Calculations on cubic dititanium carbide with DFT-PBE yield a unit cell volume (48 atoms) of 644.0 Å³ and a volume per atom of 13.42 Å³.

Calculations on Sc5Ti4N7 in C2/m with DFT (r2SCAN) yield a unit cell volume of 380.8 Å³ and a number of atoms in the cell of 32.

With r2SCAN+rVV10, we obtain for Rb3Au3As2 in R-3m a unit cell volume (hexagonal axes, Z = 3) of 700.3 Å³ and a volume per atom of 29.18 Å³.

Calculations on SnPbGe3Si3 in Pm with SevenNet-0 (machine-learned potential) yield a unit cell volume (Z = 1) of 208.4 Å³.

With HSE03, we obtain for RbLiZnF6 in P312 a unit cell volume (Z = 1) of 143.6 Å³.

Calculations on Nd3GaO6 in Cmc21 with DFT (r2SCAN) yield a unit cell volume (Z = 4) of 597.6 Å³.

Calculations on As4S3Se3 in Cm with PET-OMat-S+D3(BJ) (machine-learned potential) yield a unit cell volume of 440.4 Å³, a number of atoms in the cell of 20 and a volume per atom of 22.02 Å³.

With hybrid DFT (HSE06), we obtain for NbRu5C4 in P4/mmm a unit cell volume (10 atoms) of 106.4 Å³.